DFT results

chalcopyrite AlLiTe2(110) (20.2 Å film) was studied in LAK (remark: doubtful: it includes the strain energy of another functional's geometry), where its surface energy equals 0.42 J/m2.
Within r²SCAN, Al5As3Se3(121) (space group Pmm2, orthorhombic) is found to have a surface energy of 0.79 J/m2.
Within r²SCAN, Co7Ti(110) (space group Fm-3m, cubic) is found to have a surface energy of 2.66 J/m2.
Cr2FeS4(40-1) (space group C2/m, monoclinic) (S-terminated, with Cr beneath) was studied in r²SCAN, where its surface energy equals 0.71 J/m2.
Within r²SCAN+rVV10, the (211) surface of Zr3Cd3N (space group Fd-3m) is found to have a surface energy of 1.75 J/m2.
Hf2MgS4(001) (space group C2/m, monoclinic) (16.4 Å film) was studied in HSE (remark: doubtful: it includes the strain energy of another functional's geometry), where its surface energy equals 1.60 J/m2.
Within r²SCAN, SnBa3S5(110) (space group P4/ncc, tetragonal) is found to have a surface energy of 0.56 J/m2.
Within HSE, NiPd3Fe2(100) (space group C2/m, monoclinic) (15.8 Å film) (remark: doubtful: it includes the strain energy of another functional's geometry) is found to have a surface energy of 1.68 J/m2.